DFT results

When the (10-1) surface of Ti2Te3 in P21/m (ending in Te over Te and TiTe) is calculated with r2SCAN+rVV10, the work function is 4.68 eV.
When the (001) surface plane of orthorhombic V3W in Cmcm (thickness t = 6.4 Å) is calculated with DFT-r2SCAN, the work function is 4.95 eV.
We ran DFT-r2SCAN on the (10-11) surface plane of hexagonal CoTe (cobalt(II) telluride) in P6_3/mmc and found that its work function is 4.89 eV.
We ran DFT-r2SCAN on the (10-12) surface plane of hexagonal BaCaHg4 in P6/mmm and found that its work function is 2.98 eV.
We ran DFT-r2SCAN on the (110) surface plane of filled skutterudite LaRu4Sb12 (terminated by a half-occupied layer of Sb, with Ru2Sb2 beneath) and found that its work function is 4.63 eV.
When the (130) surface of YHf4N6 in Cmcm is calculated with DFT-r2SCAN, the work function is 1.99 eV.
We ran DFT-r2SCAN on the (101) surface of Fe5Pt3Pd2 in P4/mmm (10.6 Å film) and found that its work function is 4.42 eV.
We ran TM on the (0001) surface plane of trigonal Pt7Au2 in P-31m (thickness t = 6.9 Å) and found that its work function is 5.78 eV.
When the (10-13) surface of epsilon-NbN in P63/mmc is calculated with DFT-r2SCAN, the work function is 3.29 eV. As measured, NbN (phase not stated) has a work function of 3.92 eV.
We ran DFT-r2SCAN on the (10-10) surface of CePt2B in P6222 (ending in Pt over Ce2B2) and found that its work function is 3.10 eV.
When the (100) surface of YRh3C in Pm-3m (ending in YRh over Rh2C) is calculated with DFT-r2SCAN, the work function is 3.63 eV.
When the (013) surface of Ni4B3 in Pnma (no spin) is calculated with DFT-r2SCAN, the work function is 5.15 eV.